Crystal  Symmetry  Method  Result
Ga5Rh  #140  DFT (r2SCAN)  ε2 at 0.5 eV excluding the intraband (Drude) term 61; ε2 at 0.75 eV excluding the intraband (Drude) term 41; ε2 at 1 eV excluding the intraband (Drude) term 29; ε2 at 1.25 eV excluding the intraband (Drude) term 24; ε2 at 1.5 eV excluding the intraband (Drude) term 26; ε2 at 2 eV excluding the intraband (Drude) term 30
TaTe2  #62  r2SCAN+rVV10  ε2 at 3 eV excluding the intraband (Drude) term 10; ε2 at 5 eV excluding the intraband (Drude) term 12